First-principles data

At the rigid-ion Morse (force field) level, BaSiO3 (R-3m) (biaxially strained by -0.75% in the (0001) plane) shows an energy relative to the unstrained cell of 1.426 meV/atom and a mean in-plane stress, positive in tension of -2.515 GPa.
According to PBEsol, tetragonal TlInSe2 (I4/mcm) has a bulk modulus of 30 GPa.